Simulation summary

Formula & Symmetry & System & Functional & Result \\
\hline
Mo1 N4 Ru2 Ti1 & P3m1, no. 156 & - & DFT (r2SCAN) & mean atomic volume 10.1 Å³/atom \\
Ti5AlTe2 & I4/mcm & - & DFT (r2SCAN) & shear elastic modulus 61.1 GPa; elastic modulus 157 GPa; Poisson's ratio (μ) 0.29; density 6.12 g/cm^3; bulk modulus B 122 GPa; universal anisotropy index (5G_V/G$_{R}$ + K$_{V}$/K$_{R}$ − 6) 0.21 \\
Al1 Ba1 La1 O6 Ti1 & P4/nmm, no. 129 & - & DFT (r2SCAN) & density 6.29 g/cm^3; energy relative to the most stable decomposition products 19 meV atom⁻¹; atomisation energy per atom 6.61 eV per atom \\
CrNbO4 & C2/m & - & r²SCAN+U & C$_{11}$ 295 GPa; C$_{12}$ 118 GPa; C$_{13}$ 101 GPa; C$_{22}$ 381 GPa; C$_{23}$ 75.7 GPa; C$_{33}$ 350 GPa \\
zinc-blende GaP & F-43m & electrons & HSE06 + SOC & maximum S²σ/τ at 600 K for abs(S) ≥ 100 μV/K 57 ×10¹⁰ W/(m K² s) \\
Ca4 N12 P6 S1 & I$\bar{4}$3m, no. 217 & - & DFT (r2SCAN) & minimum P–N interatomic distance 1.62 Å; minimum Ca–N interatomic distance 2.36 Å; minimum Ca–S interatomic distance 2.70 Å \\
In3 P2 Sb1 & P$\bar{4}$m2, no. 115 & - & PET-MAD-S 1.6+D3(BJ) (machine-learned potential) & ΔE$_{f}$ -0.27 eV per atom \\
SiGe (Ge content 96.875%)/Si$_{0.4375}$Ge$_{0.46875}$Sn$_{0.09375}$ on Ge(110) & - & - & HSE06 + SOC & CBO (second layer − the first layer) -0.068 eV; VBO (first layer − the second layer) 0.212 eV; calculated bandgap of the first layer 0.724 eV; calculated bandgap of the second layer 0.868 eV \\